First-principles data

1T-Sc2CCl2 by LDA => unit cell volume 84.61 Å³, number of atoms in the cell 5, volume per atom 16.92 Å³
VMn5Cl12 in C2/m, No. 12 by r2SCAN+U+rVV10 => unit cell volume (Z = 2) 814.3 Å³
Ba4SeS2Te in Pmmm, No. 47 by MACE-MPA-0 (machine-learned potential) => unit cell volume (8 atoms) 298.2 Å³, volume per atom 37.28 Å³
CdZn3Pt2Pd6 in I4mm, No. 107 by PET-OMat-S (machine-learned potential) => conventional cell volume 366.4 Å³, number of atoms in the cell 24
PdAsSe in P213, No. 198 by r2SCAN+rVV10 => cell volume V (12 atoms) 228.7 Å³
Al5Co2Rh3 in P2/m, No. 10 by r2SCAN => volume of the conventional unit cell 124.6 Å³, number of atoms in the cell 10
Sn3Ni2Ho3 in Cmcm, No. 63 by r2SCAN => cell volume V 692.5 Å³, number of formula units Z 4
ordered In0.5Al0.5Sb in P-4m2, No. 115 by WC => volume of the unit cell (4 atoms) 126.8 Å³
MgS in F-43m by PET-MAD-S 1.6 (machine-learned potential) => volume of the unit cell 181.6 Å³, number of formula units Z 4
Ti5HfN5 in Cm, No. 8 by r2SCAN => unit cell volume (Z = 2) 236.3 Å³
Ga2Cu2Zr in I4/mmm, No. 139 by MACE-MPA-0 (machine-learned potential) => unit cell volume (10 atoms) 157.8 Å³
Ga2BaH2 in P-3m1, No. 164 by rev-vdW-DF2 => unit cell volume 86.26 Å³, number of atoms in the cell 5, volume per atom 17.25 Å³
YOI in P4/nmm by r2SCAN => cell volume V (6 atoms) 147.9 Å³, volume per atom 24.65 Å³
Zn6RhMn in Fm-3m, No. 225 by r2SCAN => conventional cell volume (Z = 4) 434.6 Å³
PtNa2Se2 in Cmc21, No. 36 by PET-MAD-S 1.6 (machine-learned potential) => conventional cell volume (20 atoms) 451.8 Å³
Zr2BiLiO6 in P4/mmm, No. 123 by PBE => unit cell volume (10 atoms) 140.6 Å³
Al2TiNi in P3m1, No. 156 by rSCAN => cell volume V 57.76 Å³, number of formula units Z 1, volume per atom 14.44 Å³
Al2Zr4CN in P-3m1, No. 164 by PET-OMat-S (machine-learned potential) => volume of the conventional unit cell (Z = 1) 135.9 Å³, volume per atom 16.98 Å³
AuYGe in P63mc, No. 186 by PBE => unit cell volume 127.4 Å³, number of formula units Z 2
ZnGeTe2 in P3m1 by r2SCAN+rVV10 => volume of the unit cell (Z = 2) 222.3 Å³
ZrSc in P-6m2, No. 187 by r2SCAN => cell volume V (Z = 1) 47.92 Å³
ScCaCsTe3 in Cmcm, No. 63 by PBE => unit-cell volume (24 atoms) 1011 Å³, volume per atom 42.11 Å³
AsP in R3m, No. 160 by SevenNet-l3i5 (machine-learned potential) => unit cell volume (hexagonal axes) 117.2 Å³, number of formula units Z 3, volume per atom 19.53 Å³
AlIn3P2Sb2 in Pmm2, No. 25 by PBEsol => cell volume V 226.3 Å³, number of formula units Z 1, volume per atom 28.29 Å³